WHBr6 in P-1 / r2SCAN+U+rVV10 / conduction-band effective mass at 13° from [110]: 1.6 m_0 / effective electron mass at 18° to the c direction: 2.9 m_0 / conduction-band effective mass at 13° from [1−11]: 5.8 m_0
Ca3O2(SO4) in Cmc21 / r²SCAN / c-axis electron effective mass: 0.48 m_0 / electron m* (∥ a): 0.60 m_0 / electron m* (∥ b): 0.60 m_0